Computed values

Formula  Space group  Method  Result
In₃AgCa  No. 107  r2SCAN meta-GGA  shortest Ag–In distance 2.68 Å; shortest Ca–Ag distance 3.35 Å
LaAu8Zn4  I4/mmm  r2SCAN meta-GGA  NN Zn–Zn separation 2.68 Å; shortest Au–Zn distance 2.70 Å; shortest La–Au distance 3.13 Å